Computed values

Mg14CuZn (P-6m2) by r2SCAN meta-GGA -> hull distance 62 meV per atom, E_coh per atom 1.81 eV per atom, density of states at the Fermi level 0.35 per eV per atom, Sommerfeld parameter γ from the bare DOS at E_F 13.3 mJ/(mol K²), density 2.34 g/cc
Nb12Rh3Ir (Pmmm) by r2SCAN meta-GGA -> hull distance 0.0 meV per atom, E_coh per atom 6.65 eV per atom, density of states at the Fermi level 0.55 per eV per atom, Sommerfeld parameter γ from the bare DOS at E_F 20.8 mJ/(mol K²), density 9.83 g/cc, ΔE_f with SOC -0.362 eV per atom
UCu4Au (F-43m) by r2SCAN meta-GGA -> hull distance 0.0 meV per atom, E_coh per atom 4.21 eV per atom, density of states at the Fermi level 0.58 per eV per atom, Sommerfeld parameter γ from the bare DOS at E_F 8.16 mJ/(mol K²), density 12.64 g/cc, ΔE_f with SOC -0.155 eV per atom; vs measured: Sommerfeld coefficient 102 mJ/(mol K²) (AuBe5 type, polycrystal, fit 2-30 K, below magnetic ordering)
Sr2Zn4GaSi3 (P-4m2) by r2SCAN meta-GGA -> hull distance 19 meV per atom, E_coh per atom 2.99 eV per atom, density of states at the Fermi level 0.23 per eV per atom, Sommerfeld parameter γ from the bare DOS at E_F 5.5 mJ/(mol K²), density 5.10 g/cc
Mg2RhAl4Ge2 (I4/mmm) by r2SCAN meta-GGA -> hull distance 24 meV per atom, E_coh per atom 3.86 eV per atom, density of states at the Fermi level 0.14 per eV per atom, Sommerfeld parameter γ from the bare DOS at E_F 2.97 mJ/(mol K²), density 4.20 g/cc
CaAg6In6 (Immm) by r2SCAN meta-GGA -> hull distance 0.0 meV per atom, E_coh per atom 2.78 eV per atom, density of states at the Fermi level 0.33 per eV per atom, Sommerfeld parameter γ from the bare DOS at E_F 10.3 mJ/(mol K²), density 8.34 g/cc
Hf4NiRu3 (Pmmm) by r2SCAN meta-GGA -> hull distance 55 meV per atom, E_coh per atom 6.84 eV per atom, density of states at the Fermi level 0.29 per eV per atom, Sommerfeld parameter γ from the bare DOS at E_F 5.52 mJ/(mol K²), density 13.39 g/cc, ΔE_f with SOC -0.727 eV per atom
Pd8Sb2S (C2/m) by r2SCAN meta-GGA -> hull distance 72 meV per atom, E_coh per atom 4.04 eV per atom, density of states at the Fermi level 0.35 per eV per atom, Sommerfeld parameter γ from the bare DOS at E_F 9.2 mJ/(mol K²), density 10.44 g/cc, ΔE_f with SOC -0.324 eV per atom
ScPd6Pt (P4/mmm) by r2SCAN meta-GGA -> hull distance 53 meV per atom, E_coh per atom 4.73 eV per atom, density of states at the Fermi level 1.00 per eV per atom, Sommerfeld parameter γ from the bare DOS at E_F 18.88 mJ/(mol K²), density 11.88 g/cc, ΔE_f with SOC -0.448 eV per atom
Hf5ZnIn4 (P4/mmm) by r2SCAN meta-GGA -> hull distance 19 meV per atom, E_coh per atom 4.53 eV per atom, density of states at the Fermi level 0.58 per eV per atom, Sommerfeld parameter γ from the bare DOS at E_F 13.7 mJ/(mol K²), density 11.42 g/cc, ΔE_f with SOC -0.243 eV per atom
Sc6Ru5Ge (Immm) by r2SCAN meta-GGA -> hull distance 0.0 meV per atom, E_coh per atom 5.62 eV per atom, density of states at the Fermi level 0.32 per eV per atom, Sommerfeld parameter γ from the bare DOS at E_F 9.0 mJ/(mol K²), density 7.06 g/cc
La3ScIn4 (P4/mmm) by r2SCAN meta-GGA -> hull distance 29 meV per atom, E_coh per atom 3.78 eV per atom, density of states at the Fermi level 0.56 per eV per atom, Sommerfeld parameter γ from the bare DOS at E_F 10.56 mJ/(mol K²), density 6.68 g/cc
Nd3Ni13B2 (P6/mmm) by r2SCAN meta-GGA -> hull distance 3 meV per atom, density of states at the Fermi level 0.52 per eV per atom, Sommerfeld parameter γ from the bare DOS at E_F 21.8 mJ/(mol K²), density 8.64 g/cc, total magnetic moment without the 4f contribution 0.00 μB per formula unit; vs measured: density 8.41 g/cm³ (hexagonal)
Y3ZrCu4 (P4/mmm) by r2SCAN meta-GGA -> hull distance 41 meV per atom, E_coh per atom 4.39 eV per atom, density of states at the Fermi level 0.54 per eV per atom, Sommerfeld parameter γ from the bare DOS at E_F 10.24 mJ/(mol K²), density 6.40 g/cc
NiSbS (Pmn21) by r2SCAN meta-GGA -> hull distance 7 meV per atom, E_coh per atom 3.73 eV per atom, density of states at the Fermi level 0.44 per eV per atom, Sommerfeld parameter γ from the bare DOS at E_F 3.09 mJ/(mol K²), density 6.50 g/cc, ΔE_f with SOC -0.340 eV per atom; vs measured: NiSbS (ullmannite, P213): density 6.65 g/cm³
TiZnAl6 (P4/mmm) by r2SCAN meta-GGA -> hull distance 59 meV per atom, E_coh per atom 3.62 eV per atom, density of states at the Fermi level 0.40 per eV per atom, Sommerfeld parameter γ from the bare DOS at E_F 7.60 mJ/(mol K²), density 3.61 g/cc
EuPt4Hg (F-43m) by r2SCAN meta-GGA -> hull distance 0.0 meV per atom, E_coh per atom 4.92 eV per atom, density of states at the Fermi level 0.87 per eV per atom, Sommerfeld parameter γ from the bare DOS at E_F 12.36 mJ/(mol K²), density 16.92 g/cc, ΔE_f with SOC -0.672 eV per atom
NbFe4Cu (F-43m) by r2SCAN meta-GGA -> hull distance 108 meV per atom, E_coh per atom 4.74 eV per atom, density of states at the Fermi level 1.07 per eV per atom, Sommerfeld parameter γ from the bare DOS at E_F 15.18 mJ/(mol K²), density 8.29 g/cc
PdAsO4 (Cm) by r2SCAN meta-GGA -> hull distance 90 meV per atom, E_coh per atom 3.90 eV per atom, density of states at the Fermi level 0.05 per eV per atom, Sommerfeld parameter γ from the bare DOS at E_F 0.66 mJ/(mol K²), density 6.17 g/cc
Ti4Ni3Pd (R-3m) by r2SCAN meta-GGA -> hull distance 82 meV per atom, E_coh per atom 4.96 eV per atom, density of states at the Fermi level 1.07 per eV per atom, Sommerfeld parameter γ from the bare DOS at E_F 20.08 mJ/(mol K²), density 7.03 g/cc
Sc5HfIn3 (P63/mcm) by r2SCAN meta-GGA -> hull distance 17 meV per atom, E_coh per atom 4.17 eV per atom, density of states at the Fermi level 0.69 per eV per atom, Sommerfeld parameter γ from the bare DOS at E_F 14.67 mJ/(mol K²), density 6.07 g/cc, ΔE_f with SOC -0.427 eV per atom
Ti6NiSn2 (P-62m) by r2SCAN meta-GGA -> hull distance 30 meV per atom, E_coh per atom 4.71 eV per atom, density of states at the Fermi level 0.57 per eV per atom, Sommerfeld parameter γ from the bare DOS at E_F 12.06 mJ/(mol K²), density 6.11 g/cc, ΔE_f with SOC -0.348 eV per atom
Nb2WRh9 (P4/mmm) by r2SCAN meta-GGA -> hull distance 13 meV per atom, E_coh per atom 6.28 eV per atom, density of states at the Fermi level 0.51 per eV per atom, Sommerfeld parameter γ from the bare DOS at E_F 14.5 mJ/(mol K²), density 12.51 g/cc, ΔE_f with SOC -0.464 eV per atom
Mg4Rh2PdAg (R-3m) by r2SCAN meta-GGA -> hull distance 9 meV per atom, E_coh per atom 3.59 eV per atom, density of states at the Fermi level 0.25 per eV per atom, Sommerfeld parameter γ from the bare DOS at E_F 4.64 mJ/(mol K²), density 6.92 g/cc
Pd3Pt3Sn2 (Pmmm) by r2SCAN meta-GGA -> hull distance 0.0 meV per atom, E_coh per atom 4.95 eV per atom, density of states at the Fermi level 0.22 per eV per atom, Sommerfeld parameter γ from the bare DOS at E_F 4.16 mJ/(mol K²), density 14.69 g/cc, ΔE_f with SOC -0.439 eV per atom
Ag7Al (Fm-3m) by r2SCAN meta-GGA -> hull distance 20 meV per atom, E_coh per atom 2.98 eV per atom, density of states at the Fermi level 0.24 per eV per atom, Sommerfeld parameter γ from the bare DOS at E_F 4.40 mJ/(mol K²), density 9.56 g/cc
NaPtUSe3 (Cmcm) by r2SCAN meta-GGA -> hull distance 87 meV per atom, E_coh per atom 4.47 eV per atom, density of states at the Fermi level 0.43 per eV per atom, Sommerfeld parameter γ from the bare DOS at E_F 6.12 mJ/(mol K²), density 7.92 g/cc, ΔE_f with SOC -1.160 eV per atom
Y4MgZn3 (Pmmm) by r2SCAN meta-GGA -> hull distance 16 meV per atom, E_coh per atom 3.13 eV per atom, density of states at the Fermi level 0.96 per eV per atom, Sommerfeld parameter γ from the bare DOS at E_F 18.16 mJ/(mol K²), density 5.03 g/cc
Ca2Ru2CAs2 (C2/m) by r2SCAN meta-GGA -> hull distance 44 meV per atom, E_coh per atom 5.02 eV per atom, density of states at the Fermi level 0.47 per eV per atom, Sommerfeld parameter γ from the bare DOS at E_F 7.77 mJ/(mol K²), density 5.75 g/cc
Y5Mg4In (P4/mmm) by r2SCAN meta-GGA -> hull distance 12 meV per atom, E_coh per atom 3.21 eV per atom, density of states at the Fermi level 0.86 per eV per atom, Sommerfeld parameter γ from the bare DOS at E_F 20.3 mJ/(mol K²), density 3.98 g/cc
Sc4Pt2AgZn (R-3m) by r2SCAN meta-GGA -> hull distance 12 meV per atom, E_coh per atom 4.83 eV per atom, density of states at the Fermi level 0.56 per eV per atom, Sommerfeld parameter γ from the bare DOS at E_F 10.64 mJ/(mol K²), density 8.44 g/cc, ΔE_f with SOC -0.849 eV per atom
SrCo5P3 (Cmcm) by r2SCAN meta-GGA -> hull distance 25 meV per atom, E_coh per atom 4.55 eV per atom, density of states at the Fermi level 0.35 per eV per atom, Sommerfeld parameter γ from the bare DOS at E_F 7.47 mJ/(mol K²), density 6.70 g/cc